{"formula": "ScGaN₂", "sg": "R3̄m", "xc": "PET-OMat-S (machine-learned potential)", "unit cell volume (hexagonal axes) [Å³]": 128.1, "number of atoms in the cell": 12, "volume per atom [Å³]": 10.67}
{"formula": "Ti₄AuAg", "sg": "Cmmm", "xc": "LDA", "unit cell volume (Z = 2) [Å³]": 192.6}
{"formula": "PtNiGeSi", "sg": "P4mm", "xc": "PBE", "unit cell volume [Å³]": 57.24, "number of atoms in the cell": 4}
{"formula": "PtNiSi₂", "sg": "Pmn2₁", "xc": "PBE", "unit cell volume [Å³]": 111.0, "number of formula units Z": 2, "volume per atom [Å³]": 13.88}